First-principles data

optB86b-vdW predicts that gallium(III) arsenide has a cell volume (8 atoms) of 185.5 Å³.

DFT (LDA) gives zinc germanium nitride in #156 a cell volume (4 atoms) of 45.18 Å³ and a volume per atom of 11.30 Å³.

DFT (r2SCAN) gives Ag3Cl4 in #221 a cell volume of 154.3 Å³ and a number of formula units Z of 1.

PBE+U gives CuCoGeO4 in #74 a cell volume of 299.3 Å³, a number of atoms in the cell of 28 and a volume per atom of 10.69 Å³.

DFT-PBE gives BaCaPb in #62 a cell volume (12 atoms) of 475.2 Å³ and a volume per atom of 39.60 Å³.

DFT-PBEsol gives Ti4NbCo5 in #123 a cell volume (Z = 1) of 128.4 Å³.

DFT (r2SCAN) predicts that GdIn2O4 in C2/m has a cell volume of 396.5 Å³ and a number of formula units Z of 4.

r2SCAN+rVV10 gives La5Au2O2 in #69 a cell volume of 1890 Å³ and a number of formula units Z of 8.

DFT-PBEsol predicts that MgCd2ZnO4 in Amm2 has a cell volume (16 atoms) of 222.5 Å³ and a volume per atom of 13.91 Å³.

DFT-PBEsol predicts that Ni5Si in #12 has a cell volume (Z = 2) of 124.3 Å³ and a volume per atom of 10.36 Å³.

hybrid DFT (HSE06) predicts that SrCaW2O8 in I-4 has a cell volume (24 atoms) of 337.7 Å³.

r2SCAN+rVV10 predicts that MgHg2Se3 in #36 has a cell volume (24 atoms) of 670.6 Å³.

DFT (r2SCAN) predicts that FrK2AgAu2P2 in C2/m has a cell volume (Z = 2) of 453.4 Å³.

DFT (r2SCAN) gives Na2CdTiO4 in #82 a cell volume of 239.7 Å³ and a number of atoms in the cell of 16.

HISS predicts that HfRuFeSi in #44 has a cell volume of 108.0 Å³ and a number of formula units Z of 2.

DFT (r2SCAN) predicts that ilmenite-type calcium tin oxide has a cell volume (hexagonal axes, 30 atoms) of 404.1 Å³.

DFT (r2SCAN) predicts that La3Fe2Ga9 in Immm has a cell volume (28 atoms) of 547.7 Å³.

DFT-PBEsol gives Nb2MoAl in #123 a cell volume (Z = 1) of 65.85 Å³.

revPBE predicts that CsLu7Se11 in #64 has a cell volume of 4560 Å³, a number of formula units Z of 8 and a volume per atom of 30.00 Å³.

DFT-PBE predicts that NiAs-type platinum monobismuthide has a cell volume of 94.63 Å³ and a number of formula units Z of 2.

DFT-PBEsol gives ZrNbNiP in #11 a cell volume of 121.4 Å³ and a number of formula units Z of 2.

DFT (r2SCAN) predicts that Ag8In8AsTe7S7At in #1 has a cell volume of 943.0 Å³ and a number of formula units Z of 1.

PET-OMAD-S (machine-learned potential) gives Rb2HfClBr5 in I4mm a cell volume of 584.0 Å³ and a number of formula units Z of 2.

DFT (r2SCAN) gives GaAlSTeSe in #1 a cell volume of 268.1 Å³ and a number of formula units Z of 2.